Simulation summary

tetragonal Mg2Ca7SrBa2 [I4mm]; DFT-HSE06; ΔHf: 0.00 eV per atom
Sn4SbTe2S [P2/m]; r2SCAN+rVV10; Sn 5s partial density of states at the Fermi level per eV per Sn atom: 0.17; Sn 5p partial density of states at the Fermi level per eV per Sn atom: 0.19; Sb 5s partial density of states at the Fermi level per eV per Sb atom: 0.028; Sb 5p partial density of states at the Fermi level per eV per Sb atom: 0.59; Te 5s partial density of states at the Fermi level per eV per Te atom: 0.021; Te 5p partial density of states at the Fermi level per eV per Te atom: 0.35
tetragonal Au2BaS2(0 0 1) surface [I4_1/amd], terminated by half a plane of BaS2, with 2 Au beneath; r2SCAN+rVV10; ESS − EV (filled surface states): 0.25 eV; isotropic part of the surface stress tensor (positive for tension): 0.3 N/m
NbW2GeSi5 [I4mm]; DFT-r2SCAN; ΔHf: -0.30 eV per atom
hexagonal ScBa3B9O18 [P6_3/m]; r2SCAN shifted to the HSE06 gap; lowest photon energy with direct absorption coefficient α_dir ≥ 1 μm⁻¹: 7.52 eV; computed absorption onset relative to the band gap: 0.19 eV; lowest photon energy with direct absorption coefficient α_dir ≥ 10 μm⁻¹: 7.71 eV; direct absorption coefficient at 589 nm: 0.00 per μm; ideal PCE at 0.5 μm absorber thickness (direct transitions only): 0.0 %
La2Ti2SiO9 [C2/m], Mg on La's site, site 4i at 0.11 0 0.69, in the growth that favours it most; r2SCAN with HSE06 band edges (remark: further charges may be stable); formation energy with the Fermi level at midgap: 1.85 eV
In3AsSe3 [Cm], holes; HSE06 with spin–orbit coupling; thermopower S with 1e+18 carriers/cm³ at 300 K: 587 uV/K; thermopower S with 1e+19 carriers/cm³ at 300 K: 389 uV/K; thermopower S with 1e+20 carriers/cm³ at 300 K: 194 uV/K; thermopower S with 1e+21 carriers/cm³ at 300 K: 28 uV/K
triclinic C15H19NO3S [P-1]; r2SCAN+rVV10 shifted to the HSE06 gap; RI (long-wavelength limit): 1.72; ε∞: 2.97; index of refraction at 589 nm: 1.75; long-wavelength birefringence: 0.182; 589 nm birefringence: 0.202; Abbe value: 35
monoclinic Sn2Mg2As3P [C2], substitutional Cr impurity at the Sn site, at the chemical potential limit most favorable to the defect; r2SCAN+rVV10 with HSE06 band edges; charge-state +2 formation energy (EF at the VB maximum): 2.56 eV; charge-state +1 formation energy (EF at the VB maximum): 1.89 eV; charge-state 0 formation energy (EF at the VB maximum): 1.93 eV; charge-state -1 formation energy (EF at the VB maximum): 2.97 eV; charge-state -2 formation energy (EF at the VB maximum): 4.63 eV; charge-state -3 formation energy (EF at the VB maximum): 6.83 eV
rhombohedral SnPb3S4 [R-3m], +2.4% (0001) biaxial strain; BEEF-vdW; lowest zone-centre optic mode frequency (negative when imaginary): -74.31 cm⁻¹
NbGaF6 [P312], neutral F vacancy, 24-atom cell, from the pure elements; SevenNet-0 (machine-learned potential); formation energy: 3.89 eV
hexagonal Al3Zr5C [P6_3/mcm]; DFT-r2SCAN; modulus of rigidity: 68.5 GPa; Young's modulus of elasticity: 170 GPa; Poisson ratio: 0.24; density: 5.41 g/cm³; inverse volume compressibility: 107 GPa; elastic anisotropy index Aᵁ: 0.11
KNaLiAu3P2 [R3m]; OFR2; ΔHf: -0.43 eV per atom
tetragonal Al4In2Ag3Li3Se12 [I-4]; DFT-HSE06; density: 4.504 g/cm³; average nearest-neighbor distance ⟨dNN⟩: 2.468 Å; a-axis lattice constant: 5.983 Å; unit-cell parameter c: 33.56 Å; mean bond length at the Ag site for 4-fold coordination: 2.674 Å; mean bond length at the Li site for 4-fold coordination: 2.558 Å
tetragonal Ir3MnZr4 [I4/mmm]; DFT-r2SCAN; intraband plasma frequency: 3.82 eV; vF,rms: 3.46 ×10⁵ m/s; product of electrical resistivity ρ and carrier mean free path λ: 12.9 ×10⁻¹⁶ Ω m²; ωp,min: 3.38 eV; Drude plasma energy (maximum over directions): 4.02 eV; electrical resistivity times electron mean free path (ρ·λ) for transport along the best axis: 11.5 ×10⁻¹⁶ Ω m²
monoclinic Na3KRb2F6 [C2]; DFT-r2SCAN; me*: 0.55 m₀
alpha-Al2O3, pair made of a substitutional N impurity at the O site and a substitutional N impurity at the O site; DFT-HSE06; binding energy Eb for Fermi energy at mid-gap (positive means attraction): -0.45 eV; binding energy Eb for Fermi energy at the conduction band edge (positive means attraction): -0.45 eV; binding energy Eb for neutral defects (positive means attraction): 0.98 eV
tetragonal perovskite HfSrO3(1 1 0) surface, O-terminated, with Hf2O2 beneath, from the bulk band edges; DFT-r2SCAN; E_vac − E_VBM: 6.07 eV
triclinic Ga2Zn3CdAg2S8(0 1 0) surface [P1], AgS-terminated, with GaS beneath, from the bulk band edges; DFT-HSE06; E_vac − E_VBM: 6.75 eV
orthorhombic ZnCu2La2 [Cmmm]; DFT-r2SCAN; reflectivity at 450 nm: 53 %; reflectivity at 550 nm: 62 %; reflectivity at 633 nm: 66 %; reflectivity at 650 nm: 67 %
a-SiO2/mostly crystalline HfO2 interface with a 75/25 Ta/In mixed-oxide layer; r2SCAN with HSE06's opening (remark: a learned potential made the glass); computed slab band gap: 4.544 eV
rock-salt PbTe [Fm-3m]; PET-OMAD-S (machine-learned potential); bulk modulus B0: 40 GPa; vs experiment: bulk modulus = 41.1 GPa (303 K)
monoclinic SnZnCs2Te4 [C2/c]; DFT-HSE06; computed min. direct gap: 1.33 eV; computed fundamental gap including spin–orbit effects: 1.17 eV
Cu2MnTiS2Se2 [Fmm2]; DFT-r2SCAN (remark: not the ground state); net magnetic moment μ: 0.62 μB per atom
orthorhombic GdSI [Pmmn], T/K = 600; r2SCAN+rVV10; phonon thermal conductivity (κph): 0.84 W/m·K; lattice thermal conductivity without isotope scattering: 0.85 W/m·K; phonon thermal conductivity for a grain size of 100 nm: 0.77 W/m·K; phononic thermal diffusivity: 0.72 mm²/s; constant-volume heat capacity: 1.17 MJ/(m³ K); heat-capacity-weighted anharmonic phonon linewidth as a percentage of frequency: 5.9
Y6MgSi2Se14 [P3]; DFT-HSE06; computed band gap: 2.74 eV
tetragonal Zr3Ge [P4_2/n], T/K = 300; DFT-r2SCAN; 100 × F_cubic/F_harmonic at classical thermal displacements: 14; four-phonon scattering as a percentage of all scattering of heat-carrying phonons: 4; coherence contribution to lattice thermal conductivity in percent: 6
orthorhombic Zn6PtRh [Fmmm]; DFT-r2SCAN; ε″ (interband, 3 eV): 11; ε″ (interband, 5 eV): 8.5
AcBi2O4At [P4/mmm]; DFT-r2SCAN; convex hull distance ΔE_hull: 0.0 meV atom⁻¹; density: 9.16 g/cm³; DFT+SOC formation energy: -1.845 eV per atom
orthorhombic VCdO3 [Pnma]; r2SCAN+U; bulk modulus B0: 94 GPa
hexagonal MoS2 [P-6m2]; DFT-HSE06; computed band gap: 1.76 eV
tetragonal BSb [P4_2/mnm]; DFT-r2SCAN (remark: doubtful); average electronic part of the relative permittivity: 10.33; zero-frequency electronic refractive index (directional average): 3.213